Sr2PdSi (strontium palladium silicide) (R3m); r2SCAN+rVV10; real permittivity ε′ at 633 nm: -6.3; imaginary part of the dielectric function at 633 nm: 5.8